According to DFT (r2SCAN), Bi₂B₈O₁₅ (bismuth octaborate) [P1̄, triclinic] has a formation energy relative to the convex hull of 10 meV atom⁻¹, an energy of cohesion of 6.21 eV atom⁻¹, a density of 4.11 g/cm3 and an E_form (SOC) of -2.305 eV atom⁻¹.